Calculated properties

r²SCAN gives BaHfOS2 [P4/mmm] a mean atoms-in-molecules (AIM) charge on Ba of 1.53 e, a mean atoms-in-molecules (AIM) charge on Hf of 2.46 e, a mean atoms-in-molecules (AIM) charge on O of -1.34 e and a mean atoms-in-molecules (AIM) charge on S of -1.32 e.
r²SCAN+rVV10 with HSE06 band edges predicts that O_{i} in Bi2O2(TeO3) [Aem2] (at the chemical potential limit most favorable to the defect) (remark: further charges may be stable) has a defect formation energy ΔHD,q (q = 0, EF = EV) of 1.34 eV, a defect formation energy ΔHD,q (q = -1, EF = EV) of 3.39 eV and a defect formation energy ΔHD,q (q = -2, EF = EV) of 5.11 eV.
r²SCAN gives HfCr2Ga4 [I4/mmm] an unsigned on-site spin magnetic moment (Cr, w/ SOC) of 2.97 Bohr magnetons.
r²SCAN+rVV10 predicts that 2H-NbTe2 has a total magnetic moment per atom of 0.00 μB per atom.
r²SCAN gives Sc6Ir5Ag [Immm] a CIELAB lightness of 76, an a* value of 3, a CIELAB b* of 20 and a CIE 1976 a,b chroma of 20.
r²SCAN + spin-orbit coupling predicts that Ba8Bi4H2O [I4/mmm] has a r2SCAN band gap with spin-orbit coupling of 0.36 eV.
r²SCAN predicts that SrCaLaBiO6 [Pc] has a modulus of rigidity of 57 GPa and an elastic modulus (E) of 147 GPa.
GGA-PBEsol predicts that Li2Tl2SiS6 [Cc] has a reciprocal of the direction-averaged inverse hole effective mass of 1.105 mₑ, a VRH shear modulus G of 15.35 GPa, a Young's modulus (Voigt–Reuss–Hill average) of 38.55 GPa, a Poisson's ratio (Voigt–Reuss–Hill average) of 0.256 and a longitudinal acoustic velocity (polycrystalline average) of 3.262 km/s.
GAM gives CsOsF6 [R-3] (uniaxial [1-100] strain of +3%) (remark: doubtful) a maximum spin magnetic moment on a single atom of 2.205 Bohr magnetons.
r²SCAN gives the (100) surface plane of Sc5ZrZn4 [P4/mmm] (outermost layer ZrZn3 (out of ZrZn4), subsurface 5 Sc) a WF of 3.78 eV.
r²SCAN predicts that Zr2Sn3 [C2/m] has a Zr 4d orbital occupancy per atom of 3.2, an occupied Zr 4d band center relative to the Fermi level of -1.93 eV, a Sn 5s orbital occupancy per atom of 1.4, an occupied Sn 5s band center relative to the Fermi level of -7.57 eV, a Sn 5p orbital occupancy per atom of 2.6 and an occupied Sn 5p band center relative to the Fermi level of -3.13 eV.
r²SCAN with HSE06 band edges predicts that interstitial N in HfO2 [Pca21] (remark: further charges may be stable) has an acceptor ionization energy (0/1−) of 2.78 eV, a (0/1−) CTL below the CBM of 3.31 eV, a (1−/3−) CTL above the VBM of 3.57 eV and a (1−/3−) CTL below the CBM of 2.52 eV.
HSE06 gives PrTeCl [P4/nmm] a σ/τ (undoped, 600 K) of 0.00031 ×10¹⁸ per Ω m s and a σ/τ (undoped, 900 K) of 0.014 ×10¹⁸ per Ω m s.
r²SCAN+rVV10 predicts that ZnGa2Te4 [I-42m] has a C11 of 59.7 GPa, a C12 of 34.6 GPa, a C13 of 26.4 GPa, a C33 of 56.9 GPa, a C44 of 28.8 GPa and a C66 of 37.0 GPa.
r²SCAN predicts that Zr2PdPtAl2 [P-6m2] has a minimum Pd–Al interatomic distance of 2.62 Å, a minimum Pt–Al interatomic distance of 2.62 Å and a nearest-neighbour Zr–Zr distance of 2.88 Å.
r²SCAN with HSE06 band edges gives Sn_{Ga} in BaGaF5 [P2_12_12_1] an emission linewidth at room temperature for hole capture by the -1 charge state of 0.83 eV.